At the vdW-DF-cx level, In₄NSb₂As (Pmm2) shows a cell volume V of 225.4 Å³ and a number of formula units Z of 1. At the HSE level, TaSi (I4₁md) shows a cell volume V of 134.7 Å³ and a number of atoms in the cell of 8. According to r²SCAN, Sr₂PbSnO (P4/mmm) has a cell volume V (Z = 1) of 131.8 Å³ and a volume per atom of 26.37 Å³. At the vdW-DF-C09 level, NiPtBi2 (P-3m1) shows a cell volume V of 85.00 Å³ and a number of formula units Z of 1. At the r²SCAN level, NaCa₂Ga₂N₂F (P4/nmm) shows a cell volume V of 242.9 Å³ and a number of atoms in the cell of 16. At the r2SCAN+rVV10 level, Mg₂HgCdS₄ (I4̄2m) shows a cell volume V of 381.3 Å³ and a number of atoms in the cell of 16. According to HSE, Ti3N4 (Pnma) has a cell volume V of 275.2 Å³, a number of atoms in the cell of 28 and a volume per atom of 9.830 Å³. At the GGA-PBEsol level, InAl₄AsSb₃P (Cm) shows a cell volume V of 540.7 Å³ and a number of formula units Z of 2. According to PET-OMAD-S (machine-learned potential), Pb4MgS5 (I4) has a cell volume V of 485.9 Å³, a number of formula units Z of 2 and a volume per atom of 24.29 Å³. According to r2SCAN+rVV10, KTiBr₅ (R32) has a cell volume V (hexagonal axes, 21 atoms) of 652.1 Å³. According to HSE06+D3(BJ), CaThI₂Br₄ (C2) has a cell volume V (16 atoms) of 588.2 Å³. At the PET-MAD-S 1.6 (machine-learned potential) level, Mo₂H (I4₁/amd) shows a cell volume V of 268.7 Å³ and a number of atoms in the cell of 24. According to HISS, barium peroxide (Immm) has a cell volume V of 108.6 Å³ and a number of formula units Z of 2. According to r²SCAN, RuZn₃ (Pm3̄m) has a cell volume V of 53.40 Å³ and a number of formula units Z of 1. At the LDA level, LiNbOsSn (F-43m) shows a cell volume V (Z = 4) of 247.1 Å³. According to rVV10, magnesium telluride (R3̄m) has a cell volume V (hexagonal axes) of 402.4 Å³ and a number of formula units Z of 6.